{"formula": "As1 Ca1 Cr1 O5", "sg": "C2/c, #15", "xc": "r2SCAN+U", "average Bader volume of Ca [Å3]": 11.9, "average Bader volume of Cr [Å3]": 7.8, "average Bader volume of As [Å3]": 7.5, "average Bader volume of O [Å3]": 13.6}